Computed values

SrCuAs in P63/mmc / DFT (r2SCAN) / compliances at 0 K (S11 + S12) 6.18 1/TPa / compliances at 0 K (S13) -2.08 1/TPa / compliances at 0 K (S33) 12.3 1/TPa